Simulation summary

Li4AgBr5 in P3m1, No. 156 by r2SCAN+rVV10 -> effective mass of holes in the a–b plane 1.5 m_0
cubic Laves phase TiCo2, applied [001]–[110] shear of +5.4% by DFT-PBEsol -> softest optical mode frequency at q = 0 (negative if unstable) -65.39 cm-1
orthorhombic lanthanum yttriate, Y-on-La antisite, growth conditions most conducive to defect formation by r2SCAN with HSE06 band edges (remark: further charges may be stable) -> formation energy with the Fermi level at midgap 0.52 eV
MnHfBr6 in P-31c, No. 163 by r2SCAN+U+rVV10 -> average frequency weighted by the Mn partial VDOS 139 cm-1, average frequency weighted by the Hf partial VDOS 114 cm-1, average frequency weighted by the Br partial VDOS 114 cm-1